According to r2SCAN meta-GGA, DyCuAs2 (No. 129) has an unscreened Drude plasma frequency ħω_p of 5.35 eV, a lowest bare plasma energy over all polarisations of 1.26 eV, a ħω of the lowest plasmon of 17.23 eV, an absorptance averaged over the solar spectrum in the opaque limit of 46 %, a visible light transmittance of a 10 nm film of 38 % and an energy width ΔE of the hyperbolic window of 0.96 eV.
According to r2SCAN meta-GGA, SrAu3Ga5 (No. 63) has an unscreened Drude plasma frequency ħω_p of 4.18 eV, a lowest bare plasma energy over all polarisations of 3.70 eV, a ħω of the lowest plasmon of 12.95 eV, a −ε′/ε″ (633 nm) of 0.42, an absorptance averaged over the solar spectrum in the opaque limit of 32 % and a visible light transmittance of a 10 nm film of 17 %.
At the r2SCAN meta-GGA level, Y2BiO2 (No. 139) shows an unscreened Drude plasma frequency ħω_p of 4.81 eV, a lowest bare plasma energy over all polarisations of 0.27 eV, a ħω of the lowest plasmon of 2.31 eV, an energy width of the transparent range above the plasmon of 0.40 eV and an absorptance averaged over the solar spectrum in the opaque limit of 46 %.
At the r2SCAN meta-GGA level, La5Ni2Al3 (No. 63) shows an unscreened Drude plasma frequency ħω_p of 1.96 eV, a lowest bare plasma energy over all polarisations of 1.77 eV, a ħω of the lowest plasmon of 11.89 eV, a −ε′/ε″ (633 nm) of 0.09, an absorptance averaged over the solar spectrum in the opaque limit of 40 % and a visible light transmittance of a 10 nm film of 21 %.
At the r2SCAN meta-GGA level, SmFe4Al8 (No. 139) shows an unscreened Drude plasma frequency ħω_p of 3.88 eV, a lowest bare plasma energy over all polarisations of 3.07 eV, a ħω of the lowest plasmon of 17.08 eV, an absorptance averaged over the solar spectrum in the opaque limit of 44 %, a visible light transmittance of a 10 nm film of 28 % and an energy width ΔE of the hyperbolic window of 0.00 eV.
According to r2SCAN meta-GGA, Sc2RhGa (No. 123) has an unscreened Drude plasma frequency ħω_p of 4.69 eV, a lowest bare plasma energy over all polarisations of 4.61 eV, a ħω of the lowest plasmon of 13.62 eV, a −ε′/ε″ (633 nm) of 0.02, an absorptance averaged over the solar spectrum in the opaque limit of 45 % and a visible light transmittance of a 10 nm film of 28 %.
According to r2SCAN meta-GGA, La2Pt4CuSb3 (No. 115) has an unscreened Drude plasma frequency ħω_p of 3.52 eV, a lowest bare plasma energy over all polarisations of 2.21 eV, a ħω of the lowest plasmon of 13.16 eV, an absorptance averaged over the solar spectrum in the opaque limit of 49 %, a visible light transmittance of a 10 nm film of 29 % and an energy width ΔE of the hyperbolic window of 0.00 eV.
According to r2SCAN meta-GGA, ZrRhAg2 (No. 139) has an unscreened Drude plasma frequency ħω_p of 4.41 eV, a lowest bare plasma energy over all polarisations of 3.03 eV, a ħω of the lowest plasmon of 11.26 eV, an absorptance averaged over the solar spectrum in the opaque limit of 48 %, a visible light transmittance of a 10 nm film of 15 % and an energy width ΔE of the hyperbolic window of 0.00 eV.
At the r2SCAN meta-GGA level, Sc3Rh4Ga2 (No. 164) shows an unscreened Drude plasma frequency ħω_p of 3.04 eV, a lowest bare plasma energy over all polarisations of 2.48 eV, a ħω of the lowest plasmon of 13.93 eV, an absorptance averaged over the solar spectrum in the opaque limit of 47 %, a visible light transmittance of a 10 nm film of 26 % and an energy width ΔE of the hyperbolic window of 0.00 eV.
At the r2SCAN meta-GGA level, SrCu4In2 (No. 140) shows an unscreened Drude plasma frequency ħω_p of 4.55 eV, a lowest bare plasma energy over all polarisations of 4.32 eV, a ħω of the lowest plasmon of 10.97 eV, a −ε′/ε″ (633 nm) of 0.21, an absorptance averaged over the solar spectrum in the opaque limit of 36 % and a visible light transmittance of a 10 nm film of 30 %.
At the r2SCAN meta-GGA level, Sr2IrZn2 (C2/m) shows an unscreened Drude plasma frequency ħω_p of 3.23 eV, a lowest bare plasma energy over all polarisations of 2.94 eV, a ħω of the lowest plasmon of 6.31 eV, a −ε′/ε″ (633 nm) of 0.06, an absorptance averaged over the solar spectrum in the opaque limit of 46 % and a visible light transmittance of a 10 nm film of 34 %.
According to r2SCAN meta-GGA, IrPd3B2 (No. 6) has an unscreened Drude plasma frequency ħω_p of 4.83 eV, a lowest bare plasma energy over all polarisations of 3.59 eV, a ħω of the lowest plasmon of 16.69 eV, an absorptance averaged over the solar spectrum in the opaque limit of 45 %, a visible light transmittance of a 10 nm film of 28 % and an energy width ΔE of the hyperbolic window of 0.00 eV.
At the r2SCAN meta-GGA level, La2PdPt4Si3 (No. 115) shows an unscreened Drude plasma frequency ħω_p of 4.23 eV, a lowest bare plasma energy over all polarisations of 2.61 eV, a ħω of the lowest plasmon of 14.73 eV, an absorptance averaged over the solar spectrum in the opaque limit of 44 %, a visible light transmittance of a 10 nm film of 30 % and an energy width ΔE of the hyperbolic window of 0.00 eV.
At the r2SCAN meta-GGA level, TiRuRhPt (Pmmm) shows an unscreened Drude plasma frequency ħω_p of 5.96 eV, a lowest bare plasma energy over all polarisations of 5.58 eV, a ħω of the lowest plasmon of 11.98 eV, an absorptance averaged over the solar spectrum in the opaque limit of 34 %, a visible light transmittance of a 10 nm film of 8 % and an energy width ΔE of the hyperbolic window of 0.00 eV.
According to r2SCAN meta-GGA, ScRu (No. 74) has an unscreened Drude plasma frequency ħω_p of 3.88 eV, a lowest bare plasma energy over all polarisations of 3.59 eV, a ħω of the lowest plasmon of 10.43 eV, an absorptance averaged over the solar spectrum in the opaque limit of 42 %, a visible light transmittance of a 10 nm film of 19 % and an energy width ΔE of the hyperbolic window of 0.00 eV.
According to r2SCAN meta-GGA, Zr3AgN (No. 221) has an unscreened Drude plasma frequency ħω_p of 4.05 eV, a ħω of the lowest plasmon of 13.79 eV, an absorptance averaged over the solar spectrum in the opaque limit of 47 %, a visible light transmittance of a 10 nm film of 23 % and a mean imaginary part of the interband dielectric function from 800 to 2500 nm of 20.